With GGA-PBEsol, we obtain for MgZn3Si4As8 (P1) a unit cell volume of 348.9 Å³ and a number of formula units Z of 1.
Calculations on FrGdSe4 (P4/nbm) with r²SCAN+rVV10 yield a cell volume V of 361.9 Å³ and a number of atoms in the cell of 12.
Calculations on CaSc3Ni8 (R3m) with r²SCAN yield a unit cell volume (hexagonal axes) of 495.0 Å³ and a number of atoms in the cell of 36.
Calculations on K3NbO2Se2 (Fmm2) with HSE yield a conventional cell volume of 974.4 Å³ and a number of atoms in the cell of 32.
Calculations on RbK5Cl6 (C2/m) with SevenNet-l3i5 (machine-learned potential) yield a unit cell volume (Z = 2) of 803.9 Å³.
Calculations on UAg2Si2 (I4/mmm) with HSEsol yield a conventional cell volume (Z = 2) of 182.9 Å³.
With PBE+D3, we obtain for SiH3Br (Cmc21) a conventional cell volume (Z = 4) of 340.8 Å³ and a volume per atom of 17.04 Å³.
Calculations on Heusler Pd2HfAl with OFR2 yield a unit-cell volume (Z = 4) of 256.5 Å³ and a volume per atom of 16.03 Å³.
With GGA-PBE, we obtain for V2WTi (Fm-3m) a unit cell volume (16 atoms) of 237.9 Å³ and a volume per atom of 14.87 Å³.
Calculations on ordered Sn0.5Ge0.5Te (P4/mmm) with LDA yield a unit cell volume (4 atoms) of 110.5 Å³ and a volume per atom of 27.62 Å³.
With SG4, we obtain for Ag2HgSnSTe3 (Cm) a cell volume (Z = 2) of 482.8 Å³.
Calculations on Ta2MoIr (Fm-3m) with r²SCAN yield a unit cell volume of 260.2 Å³, a number of atoms in the cell of 16 and a volume per atom of 16.26 Å³.
Calculations on MgCu2SnS4 (I-42m) with MACE-MPA-0 (machine-learned potential) yield a conventional cell volume (Z = 2) of 337.4 Å³ and a volume per atom of 21.09 Å³.
Calculations on ordered AuAl0.25Ga0.75O2 (P-3m1) with GGA-PBE yield a cell volume V (16 atoms) of 196.3 Å³.
Calculations on K3Cl2F5 (P-3m1) with HSE yield a unit-cell volume of 222.6 Å³ and a number of formula units Z of 1.
Calculations on Sr2NbSnO6 (P4/mmm) with GGA-PBEsol yield a unit cell volume of 133.6 Å³ and a number of atoms in the cell of 10.
Calculations on UCo2Ge2 (C2/m) with r²SCAN yield a conventional cell volume (20 atoms) of 314.0 Å³ and a volume per atom of 15.70 Å³.
With rVV10, we obtain for SnPtS2Se2 (P-6m2) a volume of the conventional unit cell (Z = 1) of 136.5 Å³ and a volume per atom of 22.74 Å³.
With PET-OMAD-S+D3(BJ) (machine-learned potential), we obtain for KLiZnTe2 (P3m1) a unit cell volume of 133.7 Å³ and a number of atoms in the cell of 5.
Calculations on MgZn2-type ThTc2 with r²SCAN yield a unit cell volume (Z = 4) of 231.8 Å³ and a volume per atom of 19.32 Å³.
Calculations on Cd6HgSe3Te4 (R3m) with Stillinger-Weber (force field) yield a unit-cell volume (hexagonal axes) of 1309 Å³ and a number of atoms in the cell of 42.
With PET-OMAD-S (machine-learned potential), we obtain for WPd2Cd (R-3m) a cell volume (hexagonal axes, 12 atoms) of 189.4 Å³.
Calculations on Hf2PtH2 (I4/mmm) with r²SCAN yield a unit cell volume of 125.4 Å³ and a number of atoms in the cell of 10.
With GFN1-xTB (tight binding), we obtain for SnSi7 (P-4m2) a unit cell volume of 184.3 Å³ and a number of formula units Z of 1.